First-principles data

SevenNet-0 (machine-learned potential) gives CaCu2Ge2 [#139] a conventional cell volume of 177.1 Å³ and a number of formula units Z of 2.
SevenNet-0+D3(BJ) (machine-learned potential) predicts that Lu2InGaC2O2 [#156] has a conventional cell volume (8 atoms) of 112.2 Å³.
PBEsol predicts that Cu2CaGeS4 [#121] has a conventional cell volume (16 atoms) of 319.7 Å³.
r2SCAN+rVV10 gives Be2GeSiAs4 [#7] a conventional cell volume of 613.4 Å³, a number of formula units Z of 4 and a volume per atom of 19.17 Å³.
r2SCAN+rVV10 predicts that SnSi3O6 [#146] has a conventional cell volume (hexagonal axes) of 381.5 Å³, a number of formula units Z of 3 and a volume per atom of 12.72 Å³.
r2SCAN gives TmN [Fm-3m] a conventional cell volume of 109.4 Å³, a number of atoms in the cell of 8 and a volume per atom of 13.68 Å³.
r2SCAN+rVV10 gives NiB [I41/amd] a conventional cell volume of 125.8 Å³ and a number of formula units Z of 8.
LDA predicts that BaPtSi3 [#107] has a conventional cell volume of 189.6 Å³ and a number of formula units Z of 2.